DFT results

| crystal | space group | theory | result |
|---|---|---|---|
| Ta2PdPt | Cmmm | r²SCAN | resistivity times mean free path along worst axis 8.75 ×10⁻¹⁶ Ω m² |
| hafnium monosulfide (HfS) | P6_3/mmc | r²SCAN | resistivity times mean free path along worst axis 23.0 ×10⁻¹⁶ Ω m² |
| La2B3Br | P-6m2 | r²SCAN | resistivity times mean free path along worst axis 42.5 ×10⁻¹⁶ Ω m² |
| Hf4NbZn5 | P4/mmm | r²SCAN | resistivity times mean free path along worst axis 50.7 ×10⁻¹⁶ Ω m² |
| La4Ag | I4/mmm | r²SCAN | resistivity times mean free path along worst axis 52.8 ×10⁻¹⁶ Ω m²; spin polarisation of current -24 % |
| LaEuTe2 | R-3m | r2SCAN+rVV10 | resistivity times mean free path along worst axis 27.8 ×10⁻¹⁶ Ω m² |
| Fe2TiSn | P4/mmm | r²SCAN | resistivity times mean free path along worst axis 16.1 ×10⁻¹⁶ Ω m²; spin polarisation of current 50 % |
| Eu2NiH6 | I4/mmm | r²SCAN | resistivity times mean free path along worst axis 50.5 ×10⁻¹⁶ Ω m²; spin polarisation of current -57 % |
| Sc8As4Se3 | C2/m | r²SCAN | resistivity times mean free path along worst axis 28.5 ×10⁻¹⁶ Ω m² |
| LaMn2Si3 | Cmcm | r²SCAN | resistivity times mean free path along worst axis 58.3 ×10⁻¹⁶ Ω m² |
| ordered Ba0.8Ca0.2Mg | P4/mmm | r²SCAN | resistivity times mean free path along worst axis 25.6 ×10⁻¹⁶ Ω m² |
| Cs3Na2AgF9 | P-3m1 | r²SCAN | resistivity times mean free path along worst axis 376 ×10⁻¹⁶ Ω m²; spin polarisation of current 100 % |
| VMn2Zn | P4/mmm | r²SCAN | resistivity times mean free path along worst axis 785 ×10⁻¹⁶ Ω m² |
| Ca3ZnIn3Ge2 | P-62m | r²SCAN | resistivity times mean free path along worst axis 27.5 ×10⁻¹⁶ Ω m² |
| CeSc3Ru3 | R3m | r²SCAN | resistivity times mean free path along worst axis 24.9 ×10⁻¹⁶ Ω m² |
| CaAg2Au | P2_1/c | r²SCAN | resistivity times mean free path along worst axis 27.5 ×10⁻¹⁶ Ω m² |
| C40 niobium disilicide | - | r²SCAN | resistivity times mean free path along worst axis 20.4 ×10⁻¹⁶ Ω m² |
| Mg6CdIn | P-6m2 | r²SCAN | resistivity times mean free path along worst axis 14.1 ×10⁻¹⁶ Ω m² |
| HfZrB3 | Cmcm | r²SCAN | resistivity times mean free path along worst axis 24.1 ×10⁻¹⁶ Ω m² |
| Ca3Pt3Al | Cmcm | r²SCAN | resistivity times mean free path along worst axis 35.7 ×10⁻¹⁶ Ω m² |
| MgRhCuAu | Pmmm | r²SCAN | resistivity times mean free path along worst axis 10.6 ×10⁻¹⁶ Ω m² |
| ScHfNb | P4/nmm | r²SCAN | resistivity times mean free path along worst axis 43.9 ×10⁻¹⁶ Ω m²; spin polarisation of current 4 % |
| Ba8Sr3 | C2/m | r²SCAN | resistivity times mean free path along worst axis 142 ×10⁻¹⁶ Ω m² |
| Sr5PtAg | P2_1/m | r²SCAN | resistivity times mean free path along worst axis 54.8 ×10⁻¹⁶ Ω m² |